MACE-MPA-0 (machine-learned potential) gives magnesium cadmium telluride (MgCd3Te4) (P3m1, trigonal) (uniaxially strained by +2% along [1-100], zero transverse strain) a lowest optical phonon at the zone centre (negative if imaginary) of 24.45 cm⁻¹. SevenNet-0 (machine-learned potential) gives Mo3N2 (R-3m) a lowest optical phonon at the zone centre (negative if imaginary) of 67.72 cm⁻¹. GGA-PBEsol gives alpha′-Ag3In (Pm-3m) (+2.25% shear strain between [001] and [110]) a lowest optical phonon at the zone centre (negative if imaginary) of 96.14 cm⁻¹. r²SCAN predicts that intermetallic FePdCu2 (P4mm, tetragonal) has a lowest optical phonon at the zone centre (negative if imaginary) of 115.3 cm⁻¹. r²SCAN predicts that Nb2WCN2 (Amm2) (+3% shear strain between [010] and [001]) has a lowest optical phonon at the zone centre (negative if imaginary) of 158.3 cm⁻¹. PET-OMat-S (machine-learned potential) predicts that silver vanadium telluride (Ag3VTe4) (P-43m, cubic) has a lowest optical phonon at the zone centre (negative if imaginary) of 36.68 cm⁻¹. PET-MAD-S 1.6 (machine-learned potential) gives KIF2 (P63/mmc) (+3% biaxial strain in the (10-10) plane, other dimensions held) a lowest optical phonon at the zone centre (negative if imaginary) of -30.27 cm⁻¹. GGA-PBEsol predicts that intermetallic TaW5 (Cmmm, orthorhombic) (under uniaxial strain of -2.4% in the [001] direction) has a lowest optical phonon at the zone centre (negative if imaginary) of 148.2 cm⁻¹. MACE-MPA-0 (machine-learned potential) gives CdO6SeSn (P312, trigonal) a lowest optical phonon at the zone centre (negative if imaginary) of 102.0 cm⁻¹. r²SCAN gives ε1-Cu3Ge (Pmmn) (+1% biaxial strain in the (010) plane) a lowest optical phonon at the zone centre (negative if imaginary) of 99.52 cm⁻¹. PET-MAD-S 1.6 (machine-learned potential) predicts that yttrium scandium indium nitride (YSc2InN4) (P4/mmm, tetragonal) has a lowest optical phonon at the zone centre (negative if imaginary) of 133.2 cm⁻¹. r²SCAN predicts that hexagonal FeGe (P6/mmm, hexagonal) has a lowest optical phonon at the zone centre (negative if imaginary) of 112.0 cm⁻¹. GGA-PBEsol predicts that magnesium aluminum selenide (MgAl2Se4) (I422, tetragonal) has a lowest optical phonon at the zone centre (negative if imaginary) of -110.8 cm⁻¹. rVV10 gives InSiTe3 (P-31m, trigonal) (biaxially strained by +2.4% in the (0001) plane) a lowest optical phonon at the zone centre (negative if imaginary) of 25.09 cm⁻¹. GGA-PBEsol predicts that In4SSe5 (Pm, monoclinic) has a lowest optical phonon at the zone centre (negative if imaginary) of 26.60 cm⁻¹. SevenNet-l3i5 (machine-learned potential) predicts that intermetallic WPt2Ni (I4/mmm, tetragonal) has a lowest optical phonon at the zone centre (negative if imaginary) of 105.1 cm⁻¹. HSE gives HfCoGe2 (P4/nmm) (+3% biaxial strain in the (110) plane) a lowest optical phonon at the zone centre (negative if imaginary) of 84.53 cm⁻¹. SevenNet-l3i5 (machine-learned potential) gives CaMnO6Si2 (R-3, rhombohedral) (under uniaxial strain of -2% in the [11-20] direction) a lowest optical phonon at the zone centre (negative if imaginary) of 117.9 cm⁻¹. r²SCAN predicts that hafnium zirconium sulfide (Hf2ZrS6) (Cm, monoclinic) (uniaxially strained by +2% along [100], zero transverse strain) has a lowest optical phonon at the zone centre (negative if imaginary) of 60.91 cm⁻¹, a mean electronic relative permittivity of 8.493 and a long-wavelength refractive index (mean over directions) of 2.914. GGA-PBEsol gives Cd3Se2Te2Zn (Amm2, orthorhombic) a lowest optical phonon at the zone centre (negative if imaginary) of 29.89 cm⁻¹. rVV10 gives NbSnS2Se2 (P-3m1) (-1.2% biaxial strain in the (0001) plane) a lowest optical phonon at the zone centre (negative if imaginary) of 29.72 cm⁻¹. GAM gives intermetallic Au2NiSn (P4/mmm, tetragonal) a lowest optical phonon at the zone centre (negative if imaginary) of 71.11 cm⁻¹. r²SCAN predicts that Sn2GeSi5 (P3m1) (-0.8% biaxial strain in the (0001) plane) has a lowest optical phonon at the zone centre (negative if imaginary) of 49.30 cm⁻¹. PET-OMat-S (machine-learned potential) gives calcium magnesium niobium boride (CaMgNb2B8) (Immm, orthorhombic) a lowest optical phonon at the zone centre (negative if imaginary) of 182.4 cm⁻¹. r²SCAN predicts that enargite-type Cu3PS4 (biaxially strained by -0.5% in the (010) plane) has a lowest optical phonon at the zone centre (negative if imaginary) of 68.18 cm⁻¹, a mean electronic relative permittivity of 8.660 and a long-wavelength refractive index (mean over directions) of 2.943. GGA-PBEsol gives HfIrRhIn (I-4m2) a lowest optical phonon at the zone centre (negative if imaginary) of 121.0 cm⁻¹, a resistivity from phonons at 300 K (in the basal plane) of 49.09 μΩ cm, a resistivity from phonons at 300 K (along c) of 3.521 μΩ cm, an electron-phonon coupling constant λ of 0.169 and an electrons' mean free path at 300 K of 18.68 nm. GGA-PBEsol gives C2F4Lu3Y (Cm, monoclinic) a lowest optical phonon at the zone centre (negative if imaginary) of 97.50 cm⁻¹. r²SCAN gives nickel germanide (NiGe) (P4/nmm, tetragonal) a lowest optical phonon at the zone centre (negative if imaginary) of 122.8 cm⁻¹. GGA-PBEsol gives MgY2SiO6 (I4/m) a lowest optical phonon at the zone centre (negative if imaginary) of -170.8 cm⁻¹, a mean electronic relative permittivity of 4.343, a long-wavelength refractive index (mean over directions) of 2.084 and a birefringence (extraordinary less ordinary index) of 0.110. LDA gives titanium selenide (Ti2Se) (P63/mmc, hexagonal) (biaxially strained by -3.6% in the (0001) plane) a lowest optical phonon at the zone centre (negative if imaginary) of 96.08 cm⁻¹. PET-OMAD-S (machine-learned potential) gives AsCu3S4 (P-43m, cubic) a lowest optical phonon at the zone centre (negative if imaginary) of 73.62 cm⁻¹. PET-OMat-S (machine-learned potential) gives intermetallic NbAuLi (Cmme, orthorhombic) (at p = 3 GPa) a lowest optical phonon at the zone centre (negative if imaginary) of 35.58 cm⁻¹.